tetragonal Y2MnO4(AsO4) (space group I-4m2), at 600 K by r2SCAN+U => lattice thermal conductivity along the a axis within a single 100 nm grain 3.5 W/mK, intragranular κ_lat along the b axis (grain size 100 nm) 3.5 W/mK, κL ∥ c (within one 100 nm grain) 5.4 W/mK
tetragonal Ca11(CN2)2N6 (space group P42/mnm), at 300 K by r2SCAN meta-GGA => lattice thermal conductivity along the a axis within a single 100 nm grain 1.2 W/mK, intragranular κ_lat along the b axis (grain size 100 nm) 1.2 W/mK, κL ∥ c (within one 100 nm grain) 3.0 W/mK
rhombohedral Mg2InSbO6 (space group R3), at 300 K by r2SCAN meta-GGA => lattice thermal conductivity along the a axis within a single 100 nm grain 6.1 W/mK, intragranular κ_lat along the b axis (grain size 100 nm) 6.1 W/mK, κL ∥ c (within one 100 nm grain) 6.3 W/mK
tetragonal YAgTe2O8 (space group I-4), at 300 K by r2SCAN meta-GGA => lattice thermal conductivity along the a axis within a single 100 nm grain 2.0 W/mK, intragranular κ_lat along the b axis (grain size 100 nm) 2.0 W/mK, κL ∥ c (within one 100 nm grain) 1.4 W/mK
RbPt2S3 (space group R-3m), at 300 K by r2SCAN meta-GGA => lattice thermal conductivity along the a axis within a single 100 nm grain 2.7 W/mK, intragranular κ_lat along the b axis (grain size 100 nm) 2.7 W/mK, κL ∥ c (within one 100 nm grain) 0.41 W/mK
Sc2O3 (space group R-3c), at 300 K by r2SCAN meta-GGA => lattice thermal conductivity along the a axis within a single 100 nm grain 9.5 W/mK, intragranular κ_lat along the b axis (grain size 100 nm) 9.5 W/mK, κL ∥ c (within one 100 nm grain) 8.9 W/mK
orthorhombic yttrium molybdenum nitride (YMoN3) (space group Pmc21), at 300 K by r2SCAN meta-GGA => lattice thermal conductivity along the a axis within a single 100 nm grain 5.6 W/mK, intragranular κ_lat along the b axis (grain size 100 nm) 4.3 W/mK, κL ∥ c (within one 100 nm grain) 4.0 W/mK
orthorhombic ordered Mg0.75Hg0.25O (space group Pmn21), at 300 K by r2SCAN meta-GGA => lattice thermal conductivity along the a axis within a single 100 nm grain 6.3 W/mK, intragranular κ_lat along the b axis (grain size 100 nm) 4.7 W/mK, κL ∥ c (within one 100 nm grain) 8.1 W/mK
orthorhombic sodium platinum oxide (Na2PtO3) (space group Fddd), at 600 K by r2SCAN meta-GGA => lattice thermal conductivity along the a axis within a single 100 nm grain 3.2 W/mK, intragranular κ_lat along the b axis (grain size 100 nm) 3.9 W/mK, κL ∥ c (within one 100 nm grain) 3.7 W/mK
triclinic lithium copper tungsten oxide (Li2CuW2O8) (space group P-1), at 300 K by r2SCAN meta-GGA => lattice thermal conductivity along the a axis within a single 100 nm grain 3.9 W/mK, intragranular κ_lat along the b axis (grain size 100 nm) 3.9 W/mK, κL ∥ c (within one 100 nm grain) 3.2 W/mK
monoclinic CuGaTeS (space group Cc), at 300 K by r2SCAN meta-GGA => lattice thermal conductivity along the a axis within a single 100 nm grain 3.3 W/mK, intragranular κ_lat along the b axis (grain size 100 nm) 3.1 W/mK, κL ∥ c (within one 100 nm grain) 3.6 W/mK
monoclinic Sr2Ni(BO3)2 (space group C2/m), at 600 K by r2SCAN+U => lattice thermal conductivity along the a axis within a single 100 nm grain 2.0 W/mK, intragranular κ_lat along the b axis (grain size 100 nm) 2.1 W/mK, κL ∥ c (within one 100 nm grain) 1.7 W/mK
monoclinic barium aluminum phosphide (BaAl2P2) (space group P21/c), at 300 K by r2SCAN meta-GGA => lattice thermal conductivity along the a axis within a single 100 nm grain 1.5 W/mK, intragranular κ_lat along the b axis (grain size 100 nm) 2.0 W/mK, κL ∥ c (within one 100 nm grain) 2.1 W/mK
orthorhombic copper platinum rhodium sulfide (CuPtRhS4) (space group Imma), at 300 K by r2SCAN meta-GGA => lattice thermal conductivity along the a axis within a single 100 nm grain 7.4 W/mK, intragranular κ_lat along the b axis (grain size 100 nm) 8.9 W/mK, κL ∥ c (within one 100 nm grain) 6.7 W/mK
tetragonal CaZnSi2N4 (space group I-4), at 300 K by r2SCAN meta-GGA => lattice thermal conductivity along the a axis within a single 100 nm grain 5.6 W/mK, intragranular κ_lat along the b axis (grain size 100 nm) 5.6 W/mK, κL ∥ c (within one 100 nm grain) 4.3 W/mK
orthorhombic Cs2CoSiO4 (space group Cmc21), at 300 K by r2SCAN+U => lattice thermal conductivity along the a axis within a single 100 nm grain 1.6 W/mK, intragranular κ_lat along the b axis (grain size 100 nm) 0.59 W/mK, κL ∥ c (within one 100 nm grain) 1.0 W/mK
monoclinic CaScAlSiO6 (space group P21/c), at 300 K by r2SCAN meta-GGA => lattice thermal conductivity along the a axis within a single 100 nm grain 5.5 W/mK, intragranular κ_lat along the b axis (grain size 100 nm) 3.5 W/mK, κL ∥ c (within one 100 nm grain) 4.0 W/mK
trigonal Ba3CoSb2O9 (space group P-3m1), at 300 K by r2SCAN+U => lattice thermal conductivity along the a axis within a single 100 nm grain 3.4 W/mK, intragranular κ_lat along the b axis (grain size 100 nm) 3.4 W/mK, κL ∥ c (within one 100 nm grain) 3.0 W/mK
orthorhombic yttrium oxytungstate (space group P212121), at 600 K by r2SCAN meta-GGA => lattice thermal conductivity along the a axis within a single 100 nm grain 1.8 W/mK, intragranular κ_lat along the b axis (grain size 100 nm) 1.6 W/mK, κL ∥ c (within one 100 nm grain) 1.6 W/mK
monoclinic erbium tantalate (space group C2/c), at 300 K by r2SCAN meta-GGA => lattice thermal conductivity along the a axis within a single 100 nm grain 5.2 W/mK, intragranular κ_lat along the b axis (grain size 100 nm) 3.1 W/mK, κL ∥ c (within one 100 nm grain) 5.0 W/mK
hexagonal CsAs4O6I (space group P6/mmm), at 300 K by r2SCAN+rVV10 => lattice thermal conductivity along the a axis within a single 100 nm grain 6.4 W/mK, intragranular κ_lat along the b axis (grain size 100 nm) 6.4 W/mK, κL ∥ c (within one 100 nm grain) 0.81 W/mK
monoclinic WO2F (space group C2/c), at 600 K by r2SCAN+U => lattice thermal conductivity along the a axis within a single 100 nm grain 4.8 W/mK, intragranular κ_lat along the b axis (grain size 100 nm) 5.8 W/mK, κL ∥ c (within one 100 nm grain) 5.8 W/mK
CdSiAsP (space group I212121), at 300 K by r2SCAN meta-GGA => lattice thermal conductivity along the a axis within a single 100 nm grain 3.3 W/mK, intragranular κ_lat along the b axis (grain size 100 nm) 3.1 W/mK, κL ∥ c (within one 100 nm grain) 2.5 W/mK
phenakite-type FLiBe, at 300 K by r2SCAN meta-GGA => lattice thermal conductivity along the a axis within a single 100 nm grain 2.5 W/mK, intragranular κ_lat along the b axis (grain size 100 nm) 2.5 W/mK, κL ∥ c (within one 100 nm grain) 3.4 W/mK